Calculated properties

## AlSb, uniaxial strain ε = +2.25% along [111]
GW (G0W0@LDA) results
computed smallest direct gap: 1.848 eV
experiment: AlSb (F-43m): smallest direct gap = 2.22 eV (single crystal, 300 K, p-type, electroreflectance)

## NaN3 (space group R-3m, no. 166), (0001) plane strained biaxially by -1.6%
HSE06@PBE results
computed smallest direct gap: 5.703 eV

## YGaN2 (space group P-4m2, no. 115)
PBE0@PBE results
computed smallest direct gap: 3.644 eV

## HAlO2 (space group Pmn21, no. 31)
DFT-PBEsol results
computed smallest direct gap: 6.034 eV

## GeSi2O6 (space group C222, no. 21), external pressure of 3 GPa
DFT-PBE results
computed smallest direct gap: 4.818 eV

## YAlN2 (space group P3m1, no. 156), (0001) plane strained biaxially by -1.5%
HSE06@PBE results
computed smallest direct gap: 3.882 eV

## ZnO, (0001) plane strained biaxially by +0.75%
PBE0@PBE results
computed smallest direct gap: 3.329 eV
experiment: unstrained ZnO (adamantine, P63mc): band gap = 3.3 eV (300 K)

## cubic LiI, external pressure of 0.5 GPa
GW (G0W0@PBE) results
computed smallest direct gap: 6.042 eV
experiment: LiI (rock salt, Fm-3m) at ambient pressure: band gap = 6.1 eV (mostly low-temperature values)